Computed values

Calculations on Ti5TaSb2 in P-4m2 with r2SCAN yield a local magnetic moment on Ta of -0.05 Bohr magnetons and a local magnetic moment on Sb of -0.04 Bohr magnetons. With r2SCAN, we obtain for LaCu2Al4Si in Pmm2 a bare Drude plasma energy of 4.15 eV, a smallest eigenvalue of the unscreened plasma frequency tensor of 2.04 eV, a lowest plasmon excitation energy of 14.62 eV, a total solar absorptance of an opaque surface of 39 %, a visible transmittance T_vis at a film thickness of 10 nm of 17 % and a hyperbolic spectral bandwidth Δ(ħω) of 0.00 eV. With r2SCAN+rVV10, we obtain for La4Bi2N in I4/mmm a 6p-projected electron count per Bi site in the occupied bands of 3.7, an E_F-referenced center of mass of the occupied Bi 6p partial DOS of -2.61 eV, a 2p-projected electron count per N site in the occupied bands of 3.9 and an E_F-referenced center of mass of the occupied N 2p partial DOS of -3.19 eV. With r2SCAN+rVV10, we obtain for Fe substituting for Rh (7-fold site) in Nb4Rh5As5 in C2 (1 in 10) a calculated width of the largest electronic gap close to E_F of 0.459 eV and a calculated energy gap between occupied and unoccupied states of 0.459 eV. With GAM, we obtain for MgCd2ZnS4 in P-42m a Θ_D (elastic) of 278.4 K. With r2SCAN + spin-orbit coupling, we obtain for electrons in half-Heusler YPdSb in F-43m (remark: The undoped crystal's own electrons and holes change the coefficient by 10 μV/K or more up to 10¹⁸ per cm³ at 300 K, up to 10²⁰ at 600 K and up to 10²⁰ at 900 K, and the second set's often at heavier doping and lower temperature too. Those values, of which some even have their sign reversed, hang on the gap, and on giving electrons and holes the same relaxation time. HSE06 gives these bands a gap of 0.34 eV) a S (900 K, doping 1e+18 cm⁻³) of 16 μV K⁻¹, a S (900 K, doping 1e+19 cm⁻³) of -19 μV K⁻¹, a S (900 K, doping 1e+20 cm⁻³) of -223 μV K⁻¹ and a S (900 K, doping 1e+21 cm⁻³) of -134 μV K⁻¹. With r2SCAN, we obtain for AgPd2(PO4)2 in Fddd an rms atomic displacement of silver per Cartesian direction at 298 K of 0.090 Å, an rms atomic displacement of palladium per Cartesian direction at 298 K of 0.074 Å, an rms atomic displacement of phosphorus per Cartesian direction at 298 K of 0.069 Å and an rms atomic displacement of oxygen per Cartesian direction at 298 K of 0.095 Å. With HSE06, we obtain for C22H34N2Ni2O20 in P-1 a calculated smallest valence-to-conduction band separation at the same k-point of 4.55 eV. Calculations on Na substituting for Ca (Na_Ca) in Ca3Si2P4 in P2_1/c with a hydrogen-like model (on r2SCAN's band mass) (remark: a hydrogen-like estimate) yield an acceptor ionization energy ΔE_A from the valence band edge of 0.05 eV and a depth of the deepest CTL from the closest band edge of 0.05 eV. Calculations on ZrMnCo2Ir2Al2 in P-4m2 with r2SCAN yield a real part ε_1 of the complex permittivity for 633 nm light of 16 and an imaginary part of the relative permittivity at 633 nm of 20. With PET-OMat-S (machine-learned potential), we obtain for Cd2Hg2SeSTe2 in Pm an atomic volume of 32 Å3/atom. With r2SCAN, we obtain for TiPt2Ga2 in Pmmn an enthalpy of formation of -0.8 eV/atom.